Calculated properties

| formula | space group | system | method | result |
|---|---|---|---|---|
| CrPSe₃S | C2/m | temperature: 600 K | r2SCAN+rVV10 | a-axis lattice thermal conductivity 3.3 W m-1 K-1; κ_L,b 2.2 W m-1 K-1; κ_L along c 0.58 W m-1 K-1 |
| MnAl2O4 | Imma | at 300 K | r2SCAN+U | lattice thermal conductivity (k_L) 15 W m-1 K-1; isotopically pure lattice thermal conductivity 15 W m-1 K-1; lattice contribution to the thermal conductivity with 100 nm grains 8.6 W m-1 K-1; thermal diffusivity of the lattice 5.1 mm²/s; isochoric heat capacity per unit volume 2.97 MJ/(m³ K); heat-capacity-weighted anharmonic phonon linewidth as a percentage of frequency 1.4 |